First-principles data

CsCuCdCl<sub>6</sub> [#149] by r2SCAN+rVV10 => net magnetization 0.00 Bohr magnetons per atom
EuRhF<sub>6</sub> [#225] by DFT-r2SCAN => net magnetization 0.75 Bohr magnetons per atom
KEuIrH6 [F-43m] by DFT-r2SCAN => net magnetization 0.78 Bohr magnetons per atom
Pb<sub>2</sub>ZnFeO<sub>6</sub> [#146] by r2SCAN+U => net magnetization 0.00 Bohr magnetons per atom
Ba2Sc2P2O [I4/mmm] by r2SCAN+rVV10 => net magnetization 0.10 Bohr magnetons per atom
ordered YSb<sub>0.75</sub>As<sub>0.25</sub> [#221] by r2SCAN+rVV10 => net magnetization 0.00 Bohr magnetons per atom
LiBiNpS4 [Imma] by r2SCAN+rVV10 => net magnetization 0.00 Bohr magnetons per atom
VPt3 [Pm-3m] by DFT-r2SCAN => net magnetization 0.34 Bohr magnetons per atom [experimental value: saturation moment per atom 0.0253 μB (Cu3Au type, atomically ordered)]
Ni7CuGe2Si2 [Pm] by DFT-r2SCAN => net magnetization 0.00 Bohr magnetons per atom
Na2CuV2O4F6·2H2O [P21/c] by r2SCAN+U => net magnetization 0.05 Bohr magnetons per atom
LuFeCo [#74] by DFT-r2SCAN => net magnetization 1.08 Bohr magnetons per atom
Cd<sub>2</sub>In<sub>3</sub>MnS<sub>8</sub> [#166] by DFT-r2SCAN => net magnetization 0.29 Bohr magnetons per atom
HfZrVSe<sub>6</sub> [#146] by DFT-PBEsol => net magnetization 0.13 Bohr magnetons per atom
MnPd9Cu2 [P4/mmm] by DFT-r2SCAN => net magnetization 0.50 Bohr magnetons per atom
Zn<sub>3</sub>P<sub>4</sub>S [#33] by r2SCANh => net magnetization 0.00 Bohr magnetons per atom
Ni<sub>2</sub>AuSe<sub>3</sub> [#164] by DFT-r2SCAN => net magnetization 0.00 Bohr magnetons per atom